DFT results

| formula | space group | case | theory | result |
|---|---|---|---|---|
| monoclinic Pt3 Rh4 Sn1 | C2/m, monoclinic | - | r2SCAN | NN Rh–Pt separation 2.72 angstrom; NN Rh–Sn separation 2.76 angstrom |
| AuSnTe4 | P2/m | - | r2SCAN+rVV10 | reflectance (λ = 450 nm) 38 %; reflectance (λ = 550 nm) 40 %; reflectance (λ = 633 nm) 42 %; reflectance (λ = 650 nm) 42 % |
| orthorhombic As1 Ge23 N24 V72 | Fmm2, orthorhombic | - | r2SCAN | heat of formation -0.81 eV per atom |
| rock-salt yttrium monoselenide | - | - | SevenNet-l3i5 (machine-learned potential) | longitudinal wave speed cL in a polycrystal 4.331 km s⁻¹; aggregate shear-wave velocity VS 1.996 km s⁻¹; Debye characteristic temperature from elastic data 231.5 K |
| cubic germanium diarsenide | Pa-3, cubic | - | MACE-MPA-0 (machine-learned potential) | minimum optical phonon frequency ω_min at the Γ point (imaginary modes negative) 60.00 cm^-1 |
| orthorhombic Mn4 N5 Sc1 | Immm, orthorhombic | - | PBEsol | bulk modulus 212 GPa |
| NaLaCu2P2 | P-3m1 | - | r2SCAN | width of the energy range where the principal components of Re ε differ in sign 0.10 eV; mean interband ε″ (800–2500 nm) 3.6 |
| Ag2In2SiS6 | Cc | - | r2SCAN | heat of formation -0.64 eV per atom |
| rhombohedral Lu1 Rb1 S2 | R-3m, rhombohedral | for T = 600 K | r2SCAN+rVV10 | a-axis phonon thermal conductivity κph 2.7 W m⁻¹ K⁻¹; phonon thermal conductivity along b 2.7 W m⁻¹ K⁻¹; lattice thermal conductivity along [001] 1.6 W m⁻¹ K⁻¹ |
| KMnSb | P4/nmm | - | r2SCAN+rVV10 | net magnetization 0.00 μB/atom |
| NiSi2 on AlN(0001) | - | - | r2SCAN | energy per unit interface area 1.89 J/m2 |
| tetragonal Br5 Fr2 Mn1 | I4mm, tetragonal | - | r2SCAN + SOC | m_orb(Mn) for M ∥ c 0.032 μ_B |